Crystal  Space group  Theory  Result
Cd3HgS2Te2  P3m1  GGA-PBEsol  unit cell volume 234.7 Å³; number of formula units Z 1
Al2B5N6P  R3m  r²SCAN+SOC  unit cell volume (hexagonal axes, Z = 3) 336.3 Å³; volume per atom 8.007 Å³
Rb2Pt3Se4  R-3m  HSEsol  cell volume (hexagonal axes) 779.8 Å³; number of formula units Z 3
LaCrSiN  P4/nmm  r²SCAN  cell volume (8 atoms) 134.9 Å³